Simulation summary

## Rb2EuCdBi2 [P-4m2]
r²SCAN+rVV10 results
volume of the unit cell: 234.2 Å³
number of formula units Z: 1
volume per atom: 39.04 Å³

## NiBe2 [Fd-3m]
r2SCAN meta-GGA results
volume of the unit cell (Z = 8): 199.2 Å³

## Li2CaCrO4 [I-42m]
r2SCAN meta-GGA results
volume of the unit cell: 172.5 Å³
number of formula units Z: 2

## Ti3Nb3W2Al4 [I4/mmm]
vdW-DF-C09 results
volume of the unit cell: 390.0 Å³
number of formula units Z: 2